La6AlSi2 (space group Immm) by r2SCAN => product of resistivity and electron mean free path along the least favourable axis 60.4 ×10⁻¹⁶ Ω m²
Sr2Pd3ZnAs4 (space group P-4m2) by r2SCAN => interband contribution to ε2 at 3 eV 9.1, interband contribution to ε2 at 5 eV 8.5
CsLiBaF4 (space group Cmcm) by r2SCAN => ΔE(VB1–VB2) 0.00 eV
Hf3IrSi3 (space group C2/m), 193Ir Mössbauer effect by r2SCAN => Ir isomer shift δ (vs. Ir metal) 0.24 mm/s
TaW3Mo4 (space group P2/m) by HSE06 => average volume per atom 15.8 Å3/atom
Zr2O (space group P-3m1) by SCAN => density of states within about 0.2 eV of the Fermi energy 0.283 states/eV per atom, average vF 5.869 10⁵ m/s
FrNa2AsO4 (space group I-42m) by r2SCAN (remark: doubtful: two programs disagree under PBEsol) => mean first-shell distance at the O site 1.702 Å
RbCd2MnO4(OH)4 (space group P-1) by HSE06 => calculated Eg^dir 1.51 eV, calculated Eg^SOC 1.51 eV
PrCu2Ge2 (space group I4/mmm) by PBEsol+U => net magnetic moment μ 0.41 μ_B/atom
C4H10N4Na2O7 (space group P-1) by r2SCAN+rVV10 => stiffness coefficient c45 -1.2 GPa, stiffness coefficient c46 -3.4 GPa, stiffness coefficient c56 3.7 GPa
P63/mmc MoTe2(0001)/R-3m UO2F2(0001) heterojunction by r2SCAN+rVV10 with HSE06 band edges => band offset VBM(film) − VBM(substrate) 2.94 eV, band offset CBM(film) − CBM(substrate) -0.16 eV
Tl2CeAcSe4 (space group P2/m) by r2SCAN+rVV10 => energy above the convex hull 21 meV atom⁻¹, cohesive energy of the solid 4.56 eV/atom, ρ 6.99 g/cc, formation energy per atom including spin-orbit coupling -1.563 eV/atom
amorphous Si40Al31Hf29 oxynitride with 13% N by r2SCAN+rVV10 (remark: a learned potential made the glass; this method failed its lab check; its conductivities tend to be low) => Allen-Feldman thermal conductivity at 300 K 0.791 W/m·K, thermal diffusivity (300 K) 0.364 mm²/s
PrZnSbO (space group P4/nmm) by PBEsol => average volume per atom 19.7 Å3/atom
SmTiO3 (space group Pnma) by r2SCAN+U (remark: 4f levels left out; 4f moments left out) => pressure derivative of the band gap -11.6 meV/GPa, calculated ∂Eg/∂(ln V) 2.18 eV, calculated slope of the minimum direct gap vs. ln(V/V0) 2.07 eV, volume dependence of the magnetic moment, ∂ln m/∂ln V 0.09, inverse volume compressibility 188 GPa
2H-MoSe2 (space group P63/mmc) by r2SCAN+rVV10 => Mo RMS displacement per axis at 298 K 0.072 Å, Se RMS displacement per axis at 298 K 0.080 Å